{"formula": "Sr4Au3Sn", "sg": "#25", "xc": "HSE06", "computed band gap [eV]": 0.00}
{"formula": "ordered Cd0.4Zn0.6Se", "sg": "#119", "case": "+2.4% equibiaxial strain in (001)", "xc": "r²SCAN", "computed band gap [eV]": 1.35}